Computed values

| Formula | Symmetry | System | Theory | Remark | Result |
|---|---|---|---|---|---|
| PbSnTe₂ | R-3m | - | PET-OMAD-S (machine-learned potential) | - | polycrystalline shear modulus in the Voigt-Reuss-Hill approximation 21.98 GPa; Young's modulus (Voigt–Reuss–Hill average) 55.69 GPa; elastic constant C11 69.37 GPa; elastic constant C12 17.91 GPa; elastic constant C13 33.02 GPa; elastic constant C33 52.21 GPa |
| TaWNb₂ | F-43m | - | PW91 | doubtful: it includes the strain energy of another functional's geometry | enthalpy of formation -0.03 eV per atom |
| CuV₂O₆ | P-1 | - | DFT (PBE) | - | atomic volume 13.6 A^3/atom |
| LiNiMn₂F₇ | P-1 | - | r²SCAN+U | - | ρ_calc 3.92 g cm⁻³; ΔE vs. competing phases 25 meV per atom |
| PbFe₂SnO₆ | R3 | - | DFT (PBE) | - | max. atomic spin moment ms 3.931 μ_B |
| Y5Ge3 | P63/mcm | - | DFT (PBEsol) | - | magnetic moment per atom 0.00 Bohr magnetons per atom |
| Nb₂CrB₆ | P6/mmm | spin-unpolarized | DFT (r2SCAN) | - | ρ_calc 6.48 g cm⁻³; cohesive energy Ec 6.51 eV per atom; DOS at EF 0.551 per eV per atom |
| Pt₂Cu₃ | P-3m1 | - | DFT (PBEsol) | - | lowest ω_opt(Γ) (< 0 if imaginary) 94.78 cm-1 |